First-principles data

Q: What does HSE12s give for the Ni-Pd-Sn compound Ni$_3$PdSn$_3$ (space group Cm, no. 8)?
A: The volume of the conventional unit cell is 228.7 Å³ and the number of formula units Z is 2.

Q: What does r2SCAN give for ScNb5C6 (space group P-3m1)?
A: The cell volume V is 137.0 Å³ and the number of atoms in the cell is 12.

Q: What does r2SCAN give for CoCu3Al2 (space group Cmmm)?
A: The cell volume V is 144.3 Å³ and the number of formula units Z is 2.

Q: What does vdW-DF give for BiCl3 (space group Pmmn)?
A: The conventional cell volume (8 atoms) is 238.8 Å³ and the volume per atom is 29.85 Å³.

Task: estimate the HSE06+D3 result for ZrS$_2$Br$_2$ (space group C2/m, no. 12).
Answer: unit cell volume 543.7 Å³ and number of formula units Z 4

Task: estimate the SevenNet-l3i5 (machine-learned potential) result for CdZnSi2O6 (space group R3).
Answer: conventional cell volume (hexagonal axes) 318.0 Å³ and number of atoms in the cell 30

Task: estimate the r2SCAN result for the Ag-Au compound AgAu (space group R$\bar{3}$m, no. 166).
Answer: volume of the conventional unit cell (hexagonal axes) 104.3 Å³, number of formula units Z 3 and volume per atom 17.39 Å³

Q: What does r2SCAN+rVV10 give for B12Se6S12 (space group R-3)?
A: The conventional cell volume (hexagonal axes) is 1694 Å³ and the number of formula units Z is 3.

Q: What does PBE give for the Ni-Ag compound NiAg (space group P4/mmm, no. 123)?
A: The cell volume V (2 atoms) is 28.51 Å³.

Task: estimate the r2SCAN+D3 result for Cu3CdTi4O12 (space group Im-3).
Answer: unit cell volume (40 atoms) 399.2 Å³ and volume per atom 9.980 Å³

Q: What does r2SCAN+D3 give for BaLa$_2$In$_2$Se$_7$ (barium lanthanum indium selenide) (space group Pbam, no. 55)?
A: The conventional cell volume is 661.0 Å³ and the number of formula units Z is 2.

Q: What does r2SCAN give for η-Fe$_3$W$_3$C?
A: The cell volume V is 1396 Å³ and the number of atoms in the cell is 112.

Q: What does r2SCAN give for the Ba-Ni-Li-Ga compound BaNiLiGa (space group R3m, no. 160)?
A: The unit cell volume (hexagonal axes, Z = 3) is 271.8 Å³.

Task: estimate the r2SCAN result for SnZrSiO$_6$ (space group C2/m, no. 12).
Answer: conventional cell volume 1623 Å³ and number of atoms in the cell 144

Q: What does r2SCAN give for Mn2FeTaO6 (space group P1)?
A: The volume of the conventional unit cell (Z = 2) is 221.6 Å³.

Task: estimate the SevenNet-0+D3(BJ) (machine-learned potential) result for Hf$_3$S$_4$Se$_2$ (space group Cm, no. 8).
Answer: unit cell volume 398.9 Å³ and number of formula units Z 2